Simulation summary

GGA-PBE predicts that trigonal CGeSiSn [P3m1, No. 156] has a unit cell volume of 75.88 Å³ and a number of formula units Z of 1.